With PBEsol+D3, we obtain for BiI2 (space group C2/m, #12) a unit cell volume (12 atoms) of 442.7 Å³.
With HISS+SOC, we obtain for Ba2Ga3Ge (space group P6/mmm, #191) a unit cell volume (12 atoms) of 337.8 Å³ and a volume per atom of 28.15 Å³.
With PBE, we obtain for ZrTaBN (space group Cmcm, #63) a unit cell volume (16 atoms) of 189.0 Å³.
Calculations on Li2MgTa2O7 (space group I4/mmm, #139) with MACE-MPA-0+D3(BJ) (machine-learned potential) yield a unit cell volume of 282.2 Å³ and a number of atoms in the cell of 24.
Calculations on TlLaIn2Cl6 (space group R3, #146) with AM05 yield a unit cell volume (hexagonal axes, Z = 3) of 1088 Å³.
Calculations on BiFe3O6 (space group Pc) with r²SCAN+U+rVV10 yield a unit cell volume (Z = 8) of 886.4 Å³.
With SevenNet-l3i5 (machine-learned potential), we obtain for URuB4 (space group Cmmm) a unit cell volume (Z = 4) of 243.2 Å³ and a volume per atom of 10.13 Å³.
With PET-MAD-S 1.6 (machine-learned potential), we obtain for AlPS2Se2 (space group P1, #1) a unit cell volume (Z = 1) of 149.5 Å³.
With r2SCAN, we obtain for Ti10Ge3Si3 (space group P-62m) a unit-cell volume of 250.9 Å³ and a number of atoms in the cell of 16.
Calculations on BaCu2GaSe4 (space group I-42m, #121) with r2SCAN yield a unit cell volume (Z = 2) of 386.1 Å³ and a volume per atom of 24.13 Å³.
Calculations on Ru3Pt (space group Pm-3m) with r2SCAN yield a unit cell volume (Z = 1) of 55.85 Å³.
With MACE-MPA-0 (machine-learned potential), we obtain for Na2MgS2 (space group P-4m2, #115) a conventional cell volume (5 atoms) of 128.6 Å³.
Calculations on BaPtTeS6 (space group P-31c, #163) with MS0 yield a conventional cell volume of 478.7 Å³ and a number of formula units Z of 2.
Calculations on SrTaO2N (space group Pmn21) with r2SCAN yield a cell volume V (Z = 4) of 262.4 Å³.
With r2SCAN, we obtain for LaPdAu2Zn2 (space group Cmmm, #65) a unit-cell volume (Z = 2) of 229.9 Å³.
With BEEF-vdW, we obtain for Ca2MnI6 (space group R-3) a volume of the unit cell (hexagonal axes, Z = 3) of 1142 Å³ and a volume per atom of 42.30 Å³.
With PET-MAD-S 1.6 (machine-learned potential), we obtain for B1 SrTe a unit cell volume (8 atoms) of 299.4 Å³.
With PBE, we obtain for chalcopyrite AgGaTe2 a unit cell volume of 503.6 Å³ and a number of formula units Z of 4.
Calculations on Fr2Tl3Pb (space group C2/c, #15) with r2SCAN yield a cell volume (Z = 4) of 1100 Å³.
Calculations on CuGa3As2Se2 (space group P-4m2) with HSE06 yield a volume of the conventional unit cell of 180.5 Å³ and a number of atoms in the cell of 8.
With MACE-MPA-0 (machine-learned potential), we obtain for MgHfPd2 (space group Cmmm) a unit cell volume of 140.3 Å³ and a number of atoms in the cell of 8.
Calculations on MgHgZn2Te4 (space group P3m1, #156) with HSE06 yield a volume of the unit cell of 254.1 Å³ and a number of formula units Z of 1.
With GFN1-xTB (tight binding), we obtain for RuCoNi2Si8 (space group Cmmm, #65) a unit cell volume of 355.3 Å³ and a number of atoms in the cell of 24.
With PET-OMat-S (machine-learned potential), we obtain for ZnTlAsSe (space group R3m, #160) a conventional cell volume (hexagonal axes, Z = 3) of 337.1 Å³.
With PET-OMAD-S (machine-learned potential), we obtain for YSc6AlN8 (space group C2/m, #12) a unit-cell volume (32 atoms) of 359.7 Å³.
With r²SCAN+SOC, we obtain for Sr4Sb2S (space group I4/mmm, #139) a unit-cell volume (14 atoms) of 517.1 Å³.
With r²SCAN+SOC, we obtain for IrRhGe4 (space group I41/amd, #141) a unit cell volume of 411.0 Å³ and a number of atoms in the cell of 24.
With PBEsol, we obtain for Si3Ge6C (space group R3m, #160) a unit cell volume (hexagonal axes, Z = 3) of 591.4 Å³ and a volume per atom of 19.71 Å³.
With PBE, we obtain for Ge5S2Se3 (space group R-3m) a conventional cell volume (hexagonal axes) of 648.6 Å³ and a number of atoms in the cell of 30.
With r2SCAN, we obtain for RhSn (space group Pm-3m, #221) a unit cell volume of 33.90 Å³, a number of formula units Z of 1 and a volume per atom of 16.95 Å³.
Calculations on Hf3Pd (space group P4/mmm, #123) with HSE06 yield a conventional cell volume (Z = 1) of 80.92 Å³.
Calculations on MgCuAl2 (space group Cmcm) with PET-OMAD-S (machine-learned potential) yield a volume of the conventional unit cell (16 atoms) of 258.5 Å³.